| Formula | Space group | Method | Cell volume V (hexagonal axes, 21 atoms) [Å³] |
|---|---|---|---|
| FeCo6 | R-3 | SevenNet-l3i5 (machine-learned potential) | 232.3 |